When BeWO4 (space group F-43m, No. 216) is calculated with r2SCAN, the magnetic moment is 0.00 μB per formula unit.
When chalcopyrite CdSiAs2 is calculated with r2SCAN, the magnetic moment is 0.00 μB per formula unit.